Calculated properties

trigonal In₅AlP₄Sb₂ (P3m1, no. 156) by PBEsol => volume of the conventional unit cell 328.2 Å³, number of formula units Z 1
monoclinic K₂CmF₇ (C2/c, no. 15) by r²SCAN => volume of the conventional unit cell (40 atoms) 592.0 Å³
Ru2Ni4CoCu (C222) by PBEsol => volume of the conventional unit cell (16 atoms) 179.0 Å³, volume per atom 11.19 Å³
Ti2Cu3Ga (P4/mmm) by revTPSS => volume of the conventional unit cell (6 atoms) 81.53 Å³
zinc-blende CdS (F-43m, no. 216) by HSEsol => volume of the conventional unit cell 196.9 Å³, number of formula units Z 4
rhombohedral LuCuS₂ (R3m, no. 160) by r²SCAN => volume of the conventional unit cell (hexagonal axes) 240.1 Å³, number of atoms in the cell 12
hexagonal SrAl₂P₂ (P6₃/mmc, no. 194) by PET-OMAD-S+D3(BJ) (machine-learned potential) => volume of the conventional unit cell 215.5 Å³, number of formula units Z 2
Ti2Rh (I4/mcm) by r²SCAN => volume of the conventional unit cell 199.1 Å³, number of formula units Z 4, volume per atom 16.59 Å³
InPbSi (P63/mmc) by r²SCAN => volume of the conventional unit cell 147.8 Å³, number of atoms in the cell 6
CaPt2GaGe (I4mm) by HSE06 => volume of the conventional unit cell 186.5 Å³, number of atoms in the cell 10, volume per atom 18.65 Å³
orthorhombic Cs₂SbAs₂ (Fmmm, no. 69) by r2SCAN+rVV10 => volume of the conventional unit cell 1668 Å³, number of formula units Z 8
triclinic C₁₂H₄F₄Cl₂O₂ (P-1, no. 2) by rVV10 => volume of the conventional unit cell 294.9 Å³, number of formula units Z 1, volume per atom 12.29 Å³